Calculated properties

PBEsol run on tetragonal zircon BiVO4 [I41/amd] finished: mean electronic dielectric constant ε∞ = 5.794, orientationally averaged refractive index in the long-wavelength limit = 2.407, Δn (ne − no) = 0.364 [observed: BiVO4 (phase not stated): refractive index = 2.45 (single crystal, at 670 nm, mean refractive index)]
PET-OMat-S (machine-learned potential) run on CuGa2PSe2 [I-4m2] finished: B0 = 65 GPa
r2SCAN run on BaYCo4P4 [P4/mmm] finished: barium electric field gradient (Vzz) = -10.1 ×10²¹ V/m², ηQ(Ba) = 0.00, magnitude of the Ba quadrupole coupling constant = 57.5 MHz, highest zero-field quadrupole resonance frequency of the Ba nuclei = 28.8 MHz, yttrium electric field gradient (Vzz) = -1.64 ×10²¹ V/m², ηQ(Y) = 0.00
r2SCAN run on CaMg6Al [Amm2] finished: interband ε2 at 3 eV = 4.6, interband ε2 at 5 eV = 1.5
r2SCAN run on TaMo2 [P-3m1] finished: Fermi-level DOS including spin-orbit effects = 0.48 per eV per atom
r2SCAN run on Ca3CuZn [C2/m] finished: Cu 3d electron count per atom (filled states) = 9.9, Cu 3d-band center vs. EF (occupied states) = -2.97 eV, Zn 3d electron count per atom (filled states) = 10, Zn 3d-band center vs. EF (occupied states) = -7.24 eV
r2SCAN+rVV10 run on tetragonal BaTiO3 (100) on top of tetragonal PbTiO3 (100) finished: work of separation = 2.63 J m⁻², shortest distance across the interface = 1.99 Å, interfacial dipole energy = -3.20 eV
r2SCAN+U+rVV10 run on LiCo8O16 [P-1] finished: B0 = 78 GPa
r2SCAN+U run on NiAu2AlO6 [C2/c] finished: mh* along b = 1.3 mₑ, hole eff. mass (3° from c) = 3.5 mₑ, hole effective mass at 3° from the normal to the bc plane = 9.8 mₑ
r2SCAN+rVV10 run on KGaSnTe3 [Cmcm] finished: interband ε2 at 0.5 eV = 7.2, interband ε2 at 0.75 eV = 4.5, interband ε2 at 1 eV = 3.9, interband ε2 at 1.25 eV = 1.9, interband ε2 at 1.5 eV = 1.4, interband ε2 at 2 eV = 6.1
r2SCAN run on NbPtAl [P-62m], lattice parameters set to NbPtIn values finished: average distance from each atom to its closest neighbor = 2.763 Å, mean Al-site bond distance (CN = 12) = 2.959 Å
r2SCAN run on gallium tantalate [C2/m] finished: conduction-band effective mass = 1.80 mₑ
r2SCAN+U run on Sr2Mn3(HPO4)2(PO4)2 [P21/c], calculated at 300 K finished: frequency at 50% cumulative lattice thermal conductivity = 48 cm^-1, frequency at 90% cumulative lattice thermal conductivity = 237 cm^-1
PBEsol run on TiVC2 [R-3m], wavelength: 633, thickness: 10 finished: smallest principal value of ħω_p = 4.70 eV, ratio of the second-largest to the largest principal plasma energy = 0.96, optical reflectivity at a wavelength of 633 nm = 46 %, LSPR quality factor −ε′/ε″ (λ = 633 nm) = 0.00, L* value = 76, CIELAB a* = -1
r2SCAN run on YMgPtAg [F-43m] finished: rigidity modulus = 18.6 GPa, tensile modulus = 52.3 GPa, negative ratio of transverse to axial strain = 0.41, crystal density = 8.76 g/cm3, B = 94.2 GPa, elastic anisotropy index Aᵁ = 0.11
r2SCAN run on ErPdSn [P-62m] finished: average Bader volume of Er = 16.2 Å3, average Bader volume of Pd = 23.4 Å3, average Bader volume of Sn = 24.0 Å3
r2SCAN+rVV10 run on BaZrO3 (110) on top of ZnCr2O4 (110), fit 2 finished: work of separation = 2.94 J m⁻², shortest distance across the interface = 1.91 Å, interfacial dipole energy = -1.12 eV
TM run on LaYV2O8 [I-4m2], at 12 GPa finished: calculated band-gap energy = 3.03 eV
r2SCAN run on Sr6Mg5In [Cmmm] finished: (ρλ)_max (worst transport axis) = 21.7 ×10⁻¹⁶ Ω m²
r2SCAN run on NbCrAlC [P63mc] finished: Fermi-level DOS projected onto Nb 4d orbitals (per eV per Nb atom) = 0.47, Fermi-level DOS projected onto Cr 3d orbitals (per eV per Cr atom) = 0.61, Fermi-level DOS projected onto Al 3p orbitals (per eV per Al atom) = 0.13, Fermi-level DOS projected onto C 2p orbitals (per eV per C atom) = 0.078
HSE06 with spin–orbit coupling run on AgGaTeS [Cc], holes finished: maximum PF/τ at 300 K = 13 ×10¹⁰ W/(m K² s), maximum PF/τ at 600 K = 25 ×10¹⁰ W/(m K² s), maximum PF/τ at 900 K = 33 ×10¹⁰ W/(m K² s)
PBE run on sphene (calcium titanium silicate) [C2/c] finished: elastic stiffness coefficient c33 = 234 GPa, elastic stiffness coefficient c44 = 54.1 GPa, elastic stiffness coefficient c66 = 69.5 GPa
r2SCAN+rVV10 run on AsTe3 [R-3m] finished: rigidity modulus = 12 GPa, tensile modulus = 34 GPa
r2SCAN run on ScZr2Pt9 [P4/mmm] finished: calculated band-gap energy = 0.00 eV
r2SCAN run on NaAlO2 [I-42d] finished: volume = 12.1 Å³/atom
r2SCAN+U run on ZnMnSnO4 [P4122] (remark: without scattering by spins) finished: κL along a at 300 K (BTE, r2SCAN+U) = 6.07 W/(m K), lattice contribution to the thermal conductivity along b at 300 K (Peierls–Boltzmann equation, r2SCAN with a Hubbard U correction) = 6.07 W/(m K), r²SCAN+U Boltzmann transport lattice thermal conductivity κ_lat along [001] at 300 K = 6.88 W/(m K), phonon thermal conductivity κph in the direction where it is highest, from the Boltzmann equation with r2SCAN+U at 300 K = 6.88 W/(m K), average κL at 300 K without isotope scattering (r2SCAN+U, phonon BTE) = 6.38 W/(m K)
r2SCAN run on Ti6IrGa [Pm-3] finished: calculated SOC-corrected band gap = 0.00 eV
HSE06 run on Na6VI8 [Fm-3m] finished: largest sphere-integrated V moment magnitude = 2.74 μB
r2SCAN run on Sc6SnP2S3 [C2/m] finished: DOS(EF) = 0.34 per eV per atom
HSE06+BSE run on tetragonal silicon disulfide, -1.6% (100) biaxial strain finished: index of refraction n at a wavelength of 589 nm accounting for electron-hole attraction = 2.535
rSCAN run on SrPbCl4 [P4/mmm] finished: E_f = -2.10 eV atom⁻¹
r2SCAN run on ZnInAlS4 [I-4] (remark: signs depend on the cell's orientation) finished: second-order non-linear optical coefficient d14 = 12.2 pm/V, second-order non-linear optical coefficient d31 = 3.27 pm/V